When a neutral Be-on-Cd antisite in BeCdSSe (space group P3m1) (36-atom cell) is calculated with r2SCAN, the average outward relaxation of the first-neighbor shell around the defect is -0.289 angstrom and the maximum host-atom displacement is 0.378 angstrom. We ran r2SCAN on V_Cu⁰ in ScTiCu4Al2 (space group Fddd) (32-atom cell) and found that its average outward relaxation of the first-neighbor shell around the defect is -0.021 angstrom and its maximum host-atom displacement is 0.152 angstrom.